(100)-oriented MgLaGa2Al surface [I-4m2, #119], 4.3 Å thick film | v2-sregTM | density of states within about 0.2 eV of the Fermi level 0.669 states/eV per atom